Cs3Sr2UTe6 (space group C2/m); r²SCAN+rVV10; VB1–VB2 splitting in the spin channel of the VBM: 0.00 eV